Computed values

Q: What does r2SCAN give for Ti$_{2}$FeRu$_{5}$B$_{2}$ (No. 127)?
A: The largest atomic magnetic moment is 2.95 μ_B, the magnetization is 0.00 T, the Fermi-level spin polarization magnitude is 0.0 % and the FM stabilisation energy against the most favourable competing order is -43 meV per magnetic atom.

Q: What does r2SCAN give for Zr$_{2}$Al$_{4}$C$_{5}$ (No. 166)?
A: The magnetic moment is 0.0 μB/atom.

Task: estimate the PBE result for Nb$_{5}$Ni$_{4}$As$_{4}$ (No. 87).
Answer: ρ 8.66 g/cc, formation energy with respect to competing phases 0 meV/atom, cohesive energy E$_{c}$ 5.61 eV/atom and total DOS at the Fermi energy 0.54 per eV per atom

Q: What does r2SCAN+U give for MnF$_{4}$ (No. 2)?
A: The cell volume per atom is 12 Å³/atom.

Task: estimate the PBEsol result for AlAg3 (Pm-3m).
Answer: ω$_{max}$(Γ) of the simulation cell 206.7 cm-1 and enthalpy of mixing ΔH$_{mix}$ with respect to pure Fm-3m aluminum and Fm-3m silver -77.55 meV/atom

Task: estimate the MACE-MPA-0+D3(BJ) (machine-learned potential) result for an isolated sheet of GeCr$_{2}$SiTe$_{6}$ (No. 146) (2 monolayers).
Answer: energy of cleavage 0.5 J/m2

Q: What does r2SCAN+rVV10 give for La$_{3}$WN$_{5}$ (No. 140)?
A: The cell volume per atom is 16 Å³/atom.

Q: What does r2SCAN+U give for RbPdVF$_{6}$ (No. 216)?
A: The largest atomic magnetic moment is 1.59 μ_B, the magnetization is 0.33 T and the FM stabilisation energy against the most favourable competing order is 5 meV per magnetic atom.